compound; symmetry; method; result
orthorhombic Hg1 Np1 Rb1 Te3; Cmcm; r2SCAN+rVV10 shifted to the HSE06 gap; "refractive index n (λ → ∞) 2.71; electronic dielectric constant 7.35; refractive index at a wavelength of 589 nm 3.17; long-wavelength birefringence 0.253; double refraction for 589 nm light 0.780; threshold energy for direct absorption of 1 per micrometer 1.86 eV"
TeSeO4; Cc; r2SCAN shifted to the HSE06 gap; "refractive index n (λ → ∞) 2.06; electronic dielectric constant 4.26; refractive index at a wavelength of 589 nm 2.14; long-wavelength birefringence 0.274; double refraction for 589 nm light 0.326; Abbe number (ν_d) 20"
HgZnNiF6; P-31c; r2SCAN+U shifted to the HSE06 gap; "refractive index n (λ → ∞) 1.62; electronic dielectric constant 2.61; refractive index at a wavelength of 589 nm 1.64; long-wavelength birefringence 0.009; double refraction for 589 nm light 0.009; Abbe number (ν_d) 38"
monoclinic Ni5 Sb5 V3; C2; r2SCAN shifted to the HSE06 gap; "refractive index n (λ → ∞) 4.89; electronic dielectric constant 23.9; refractive index at a wavelength of 589 nm 4.67; long-wavelength birefringence 0.078; double refraction for 589 nm light 0.825; threshold energy for direct absorption of 1 per micrometer 1.01 eV"
Ba4Sn3O10; Cmce; r2SCAN shifted to the HSE06 gap; "refractive index n (λ → ∞) 1.90; electronic dielectric constant 3.62; refractive index at a wavelength of 589 nm 1.94; long-wavelength birefringence 0.048; double refraction for 589 nm light 0.051; Abbe number (ν_d) 39"
Rb2ErPuTe4; P2/m; r2SCAN+rVV10 shifted to the HSE06 gap; "refractive index n (λ → ∞) 2.38; electronic dielectric constant 5.69; refractive index at a wavelength of 589 nm 2.63; long-wavelength birefringence 0.183; double refraction for 589 nm light 0.346; threshold energy for direct absorption of 1 per micrometer 2.18 eV"
orthorhombic Li1 Rb1 Se3 U1; Cmcm; r2SCAN+rVV10 shifted to the HSE06 gap; "refractive index n (λ → ∞) 2.23; electronic dielectric constant 4.95; refractive index at a wavelength of 589 nm 2.36; long-wavelength birefringence 0.211; double refraction for 589 nm light 0.292; threshold energy for direct absorption of 1 per micrometer 2.64 eV"
rhombohedral Ag6 Br1 F7; R3; r2SCAN shifted to the HSE06 gap; "refractive index n (λ → ∞) 6.94; electronic dielectric constant 48.2; refractive index at a wavelength of 589 nm 1.00; long-wavelength birefringence 5.232; double refraction for 589 nm light 0.705; threshold energy for direct absorption of 1 per micrometer 0.30 eV"
Rb2SrPu3O12; P-1; r2SCAN shifted to the HSE06 gap; "refractive index n (λ → ∞) 2.08; electronic dielectric constant 4.32; refractive index at a wavelength of 589 nm 2.19; long-wavelength birefringence 0.083; double refraction for 589 nm light 0.167; Abbe number (ν_d) 11"
trigonal Cr1 Gd1 O6 Te1; P-31c; r2SCAN+U shifted to the HSE06 gap; "refractive index n (λ → ∞) 1.95; electronic dielectric constant 3.82; refractive index at a wavelength of 589 nm 1.99; long-wavelength birefringence 0.074; double refraction for 589 nm light 0.081; Abbe number (ν_d) 39"
BaSrGdSbO6; P-1; r2SCAN shifted to the HSE06 gap; "refractive index n (λ → ∞) 1.93; electronic dielectric constant 3.71; refractive index at a wavelength of 589 nm 1.96; long-wavelength birefringence 0.016; double refraction for 589 nm light 0.017; Abbe number (ν_d) 44"
monoclinic C2 Fr1 O6 Y1; C2/c; r2SCAN shifted to the HSE06 gap; "refractive index n (λ → ∞) 1.69; electronic dielectric constant 2.86; refractive index at a wavelength of 589 nm 1.71; long-wavelength birefringence 0.082; double refraction for 589 nm light 0.086; Abbe number (ν_d) 60"